Computed values

When MgIn2SnO6 (P-6m2) is calculated with MACE-MPA-0 (machine-learned potential), the cell volume V is 131.5 Å³ and the number of formula units Z is 1.